First-principles data

Calculations on RbKCaSnO4 in P2/m with HSE06 yield a calculated energy gap of 3.79 eV.